Q: What does r2SCAN+rVV10 give for SrLa2Se4 (I-42d) (T = 300 K)?
A: The lattice thermal conductivity along the a axis is 1.8 W m⁻¹ K⁻¹, the lattice thermal conductivity along the b axis is 1.8 W m⁻¹ K⁻¹ and the c-axis lattice thermal conductivity is 1.8 W m⁻¹ K⁻¹.

Q: What does r²SCAN give for B-type AlP3O9 (P21/c) (at 300 K)?
A: The lattice thermal conductivity along the a axis is 3.0 W m⁻¹ K⁻¹, the lattice thermal conductivity along the b axis is 2.9 W m⁻¹ K⁻¹ and the c-axis lattice thermal conductivity is 3.9 W m⁻¹ K⁻¹.

Task: estimate the r2SCAN+rVV10 result for BiInSe3 (R3m) (T = 300 K).
Answer: lattice thermal conductivity along the a axis 1.2 W m⁻¹ K⁻¹, lattice thermal conductivity along the b axis 1.2 W m⁻¹ K⁻¹ and c-axis lattice thermal conductivity 0.47 W m⁻¹ K⁻¹

Q: What does r²SCAN give for AlB2-type CrB2 (P6/mmm) (T = 600 K) (remark: metallic, and in good metals electrons carry most of the heat; the lattice part leaves out scattering by electrons, so may be too high)?
A: The lattice thermal conductivity along the a axis is 38 W m⁻¹ K⁻¹, the lattice thermal conductivity along the b axis is 38 W m⁻¹ K⁻¹ and the c-axis lattice thermal conductivity is 31 W m⁻¹ K⁻¹.

Task: estimate the r2SCAN+rVV10 result for ZnGa2Te4 (I-42m) (at 300 K).
Answer: lattice thermal conductivity along the a axis 6.9 W m⁻¹ K⁻¹, lattice thermal conductivity along the b axis 6.9 W m⁻¹ K⁻¹ and c-axis lattice thermal conductivity 5.1 W m⁻¹ K⁻¹

Task: estimate the r²SCAN result for cubic Sc2O3 (Ia-3) (at 300 K).
Answer: lattice contribution to the thermal conductivity 14 W m⁻¹ K⁻¹, lattice thermal conductivity κ_pure of isotopically pure material 14 W m⁻¹ K⁻¹, lattice thermal conductivity at a grain size of 100 nm 8.2 W m⁻¹ K⁻¹, phonon thermal diffusivity 5.4 mm²/s, ρc_v 2.63 MJ/(m³ K) and heat-capacity-weighted phonon–phonon linewidth in per cent of frequency 1.2
As measured, it has a thermal conductivity of 16.5 W/(m K) (single crystal).

Task: estimate the r²SCAN result for Ca4GeP4 (P42/nmc) (T = 600 K).
Answer: lattice thermal conductivity along the a axis 2.1 W m⁻¹ K⁻¹, lattice thermal conductivity along the b axis 2.1 W m⁻¹ K⁻¹ and c-axis lattice thermal conductivity 1.8 W m⁻¹ K⁻¹

Task: estimate the r2SCAN+rVV10 result for CeSI (Pbca) (T = 300 K).
Answer: lattice contribution to the thermal conductivity 1.3 W m⁻¹ K⁻¹, lattice thermal conductivity κ_pure of isotopically pure material 1.3 W m⁻¹ K⁻¹, lattice thermal conductivity at a grain size of 100 nm 1.1 W m⁻¹ K⁻¹, phonon thermal diffusivity 1.0 mm²/s, ρc_v 1.28 MJ/(m³ K) and heat-capacity-weighted phonon–phonon linewidth in per cent of frequency 2.2

Q: What does r2SCAN+U give for ZnCoPdO4 (Imma) (T = 300 K)?
A: The lattice thermal conductivity along the a axis is 18 W m⁻¹ K⁻¹, the lattice thermal conductivity along the b axis is 27 W m⁻¹ K⁻¹ and the c-axis lattice thermal conductivity is 19 W m⁻¹ K⁻¹.

Q: What does r²SCAN give for Mn2Co21B6 (Fm-3m) (T = 300 K) (remark: metallic, and in good metals electrons carry most of the heat; the lattice part leaves out scattering by electrons, so may be too high)?
A: The lattice contribution to the thermal conductivity is 5.7 W m⁻¹ K⁻¹, the lattice thermal conductivity κ_pure of isotopically pure material is 5.7 W m⁻¹ K⁻¹, the lattice thermal conductivity at a grain size of 100 nm is 4.2 W m⁻¹ K⁻¹, the phonon thermal diffusivity is 1.6 mm²/s, the ρc_v is 3.64 MJ/(m³ K) and the heat-capacity-weighted phonon–phonon linewidth in per cent of frequency is 1.2.

Q: What does r2SCAN+U give for Fr2Ti2O5 (C2/m) (T = 600 K)?
A: The lattice thermal conductivity along the a axis is 1.7 W m⁻¹ K⁻¹, the lattice thermal conductivity along the b axis is 2.0 W m⁻¹ K⁻¹ and the c-axis lattice thermal conductivity is 0.81 W m⁻¹ K⁻¹.

Task: estimate the r²SCAN result for La3(BO3)S3 (P-1) (at 600 K).
Answer: lattice contribution to the thermal conductivity 1.5 W m⁻¹ K⁻¹, lattice thermal conductivity κ_pure of isotopically pure material 1.5 W m⁻¹ K⁻¹, lattice thermal conductivity at a grain size of 100 nm 1.2 W m⁻¹ K⁻¹, phonon thermal diffusivity 0.74 mm²/s, ρc_v 1.99 MJ/(m³ K) and heat-capacity-weighted phonon–phonon linewidth in per cent of frequency 5.1

Q: What does r2SCAN+U give for NiV2Te2O10 (P-1) (T = 300 K)?
A: The lattice contribution to the thermal conductivity is 4.3 W m⁻¹ K⁻¹, the lattice thermal conductivity κ_pure of isotopically pure material is 4.4 W m⁻¹ K⁻¹, the lattice thermal conductivity at a grain size of 100 nm is 3.3 W m⁻¹ K⁻¹, the phonon thermal diffusivity is 1.7 mm²/s, the ρc_v is 2.59 MJ/(m³ K) and the heat-capacity-weighted phonon–phonon linewidth in per cent of frequency is 2.0.

Task: estimate the r²SCAN result for matlockite-type SrBrF (T = 300 K).
Answer: lattice thermal conductivity along the a axis 3.5 W m⁻¹ K⁻¹, lattice thermal conductivity along the b axis 3.5 W m⁻¹ K⁻¹ and c-axis lattice thermal conductivity 1.8 W m⁻¹ K⁻¹

Task: estimate the r2SCAN+rVV10 result for SrCaZnSbAs (Cmc21) (T = 600 K).
Answer: lattice thermal conductivity along the a axis 1.2 W m⁻¹ K⁻¹, lattice thermal conductivity along the b axis 0.77 W m⁻¹ K⁻¹ and c-axis lattice thermal conductivity 0.99 W m⁻¹ K⁻¹

Q: What does r2SCAN+rVV10 give for Ba2ZnSbN (P21/m) (T = 300 K)?
A: The lattice thermal conductivity along the a axis is 2.0 W m⁻¹ K⁻¹, the lattice thermal conductivity along the b axis is 3.0 W m⁻¹ K⁻¹ and the c-axis lattice thermal conductivity is 1.6 W m⁻¹ K⁻¹.

Task: estimate the r2SCAN+rVV10 result for MgCdTe2 (Pmn21) (at 300 K).
Answer: lattice contribution to the thermal conductivity 4.2 W m⁻¹ K⁻¹, lattice thermal conductivity κ_pure of isotopically pure material 4.3 W m⁻¹ K⁻¹, lattice thermal conductivity at a grain size of 100 nm 2.2 W m⁻¹ K⁻¹, phonon thermal diffusivity 3.6 mm²/s, ρc_v 1.17 MJ/(m³ K) and heat-capacity-weighted phonon–phonon linewidth in per cent of frequency 1.5

Q: What does r2SCAN+U give for Ni5O8 (R-3m) (at 600 K)?
A: The lattice thermal conductivity along the a axis is 17 W m⁻¹ K⁻¹, the lattice thermal conductivity along the b axis is 17 W m⁻¹ K⁻¹ and the c-axis lattice thermal conductivity is 5.4 W m⁻¹ K⁻¹.

Q: What does r²SCAN give for La4CuO7 (C2/m) (at 600 K)?
A: The lattice thermal conductivity along the a axis is 2.4 W m⁻¹ K⁻¹, the lattice thermal conductivity along the b axis is 2.4 W m⁻¹ K⁻¹ and the c-axis lattice thermal conductivity is 2.0 W m⁻¹ K⁻¹.

Task: estimate the r²SCAN result for half-Heusler YNiBi (F-43m) (at 300 K).
Answer: lattice contribution to the thermal conductivity 7.4 W m⁻¹ K⁻¹, lattice thermal conductivity κ_pure of isotopically pure material 7.4 W m⁻¹ K⁻¹, lattice thermal conductivity at a grain size of 100 nm 4.9 W m⁻¹ K⁻¹, phonon thermal diffusivity 4.1 mm²/s, ρc_v 1.79 MJ/(m³ K) and heat-capacity-weighted phonon–phonon linewidth in per cent of frequency 0.77

Task: estimate the r²SCAN result for Na2Fe2OSe2 (I4/mmm) (T = 300 K).
Answer: lattice thermal conductivity along the a axis 4.0 W m⁻¹ K⁻¹, lattice thermal conductivity along the b axis 4.0 W m⁻¹ K⁻¹ and c-axis lattice thermal conductivity 1.5 W m⁻¹ K⁻¹

Q: What does r²SCAN give for Y2CuGe4O12 (P-1) (T = 300 K)?
A: The lattice contribution to the thermal conductivity is 4.1 W m⁻¹ K⁻¹, the lattice thermal conductivity κ_pure of isotopically pure material is 4.1 W m⁻¹ K⁻¹, the lattice thermal conductivity at a grain size of 100 nm is 3.0 W m⁻¹ K⁻¹, the phonon thermal diffusivity is 1.8 mm²/s, the ρc_v is 2.31 MJ/(m³ K) and the heat-capacity-weighted phonon–phonon linewidth in per cent of frequency is 2.1.

Task: estimate the r2SCAN+U result for Ba4Mn3HfO12 (R-3m) (at 300 K).
Answer: lattice contribution to the thermal conductivity 5.3 W m⁻¹ K⁻¹, lattice thermal conductivity κ_pure of isotopically pure material 5.3 W m⁻¹ K⁻¹, lattice thermal conductivity at a grain size of 100 nm 3.7 W m⁻¹ K⁻¹, phonon thermal diffusivity 2.2 mm²/s, ρc_v 2.46 MJ/(m³ K) and heat-capacity-weighted phonon–phonon linewidth in per cent of frequency 1.3

Task: estimate the r²SCAN result for MgZn2CrN4 (Pmn21) (T = 600 K).
Answer: lattice contribution to the thermal conductivity 11 W m⁻¹ K⁻¹, lattice thermal conductivity κ_pure of isotopically pure material 11 W m⁻¹ K⁻¹, lattice thermal conductivity at a grain size of 100 nm 5.7 W m⁻¹ K⁻¹, phonon thermal diffusivity 3.3 mm²/s, ρc_v 3.27 MJ/(m³ K) and heat-capacity-weighted phonon–phonon linewidth in per cent of frequency 2.7